Simulation summary

Crystal, Space group, Method, Result
monoclinic C34H22S4, C2/m, r²SCAN+rVV10 shifted to the HSE06 gap, computed onset above band gap 0.00 eV; efficiency of an ideal solar cell 0.5 μm thick by direct absorption 32.7 %
monoclinic KGaTe2, C2/c, r²SCAN+rVV10 shifted to the HSE06 gap, computed onset above band gap 0.31 eV; onset of direct absorption at 10 per μm 2.84 eV; direct absorption at 589 nm 0.00 per μm; efficiency of an ideal solar cell 0.5 μm thick by direct absorption 12.1 %
monoclinic Na2Ca3PaS6, C2/m, r²SCAN shifted to the HSE06 gap, computed onset above band gap 0.15 eV; onset of direct absorption at 10 per μm 4.77 eV; direct absorption at 589 nm 0.00 per μm; efficiency of an ideal solar cell 0.5 μm thick by direct absorption 10.2 %
monoclinic BaCaGeSe4, P21/m, r²SCAN+rVV10 shifted to the HSE06 gap, computed onset above band gap 0.18 eV; onset of direct absorption at 10 per μm 3.39 eV; direct absorption at 589 nm 0.00 per μm; efficiency of an ideal solar cell 0.5 μm thick by direct absorption 9.1 %
Cs2MgNp2S6, C2/m, r²SCAN+rVV10 shifted to the HSE06 gap, computed onset above band gap 0.00 eV; onset of direct absorption at 10 per μm 3.80 eV; direct absorption at 589 nm 0.00 per μm; efficiency of an ideal solar cell 0.5 μm thick by direct absorption 10.8 %
monoclinic Na3PuSb2Se6, C2/m, r²SCAN+rVV10 shifted to the HSE06 gap, computed onset above band gap 0.35 eV; onset of direct absorption at 10 per μm 3.06 eV; direct absorption at 589 nm 0.00 per μm; efficiency of an ideal solar cell 0.5 μm thick by direct absorption 11.4 %
Cs2HgPdCl6, I4/mmm, r²SCAN+rVV10 shifted to the HSE06 gap, computed onset above band gap 0.25 eV; onset of direct absorption at 10 per μm 2.43 eV; direct absorption at 589 nm 0.00 per μm; efficiency of an ideal solar cell 0.5 μm thick by direct absorption 12.6 %
orthorhombic CaFe5O7, Cmcm, r²SCAN+U shifted to the HSE06 gap, computed onset above band gap 0.05 eV; onset of direct absorption at 10 per μm 1.74 eV; direct absorption at 589 nm 8.0 per μm; efficiency of an ideal solar cell 0.5 μm thick by direct absorption 26.7 %
Cu2SiSe3, Cmc21, r²SCAN shifted to the HSE06 gap, computed onset above band gap 0.08 eV; onset of direct absorption at 10 per μm 2.39 eV; direct absorption at 589 nm 5.2 per μm; efficiency of an ideal solar cell 0.5 μm thick by direct absorption 25.7 %
orthorhombic Rb2USe2S2, Immm, r²SCAN+rVV10 shifted to the HSE06 gap, computed onset above band gap 0.26 eV; onset of direct absorption at 10 per μm 1.71 eV; direct absorption at 589 nm 38 per μm; efficiency of an ideal solar cell 0.5 μm thick by direct absorption 26.1 %
C6H3ClN2O5, P21, r²SCAN+rVV10 shifted to the HSE06 gap, computed onset above band gap 0.11 eV; onset of direct absorption at 10 per μm 2.87 eV; direct absorption at 589 nm 0.00 per μm; efficiency of an ideal solar cell 0.5 μm thick by direct absorption 8.6 %
orthorhombic Ag2ScAlSe4, Pmn21, r²SCAN+rVV10 shifted to the HSE06 gap, computed onset above band gap 0.27 eV; onset of direct absorption at 10 per μm 3.35 eV; direct absorption at 589 nm 0.00 per μm; efficiency of an ideal solar cell 0.5 μm thick by direct absorption 4.8 %